[r2SCAN meta-GGA] La2Zn6Si3 (P-62m): K0 = 87 GPa